Calculated properties

| crystal | space group | system | functional | volume [Å³ per atom] |
|---|---|---|---|---|
| Ni<sub>4</sub>Au | R-3m | P = 6 GPa | DFT (r2SCAN) | 11.9 |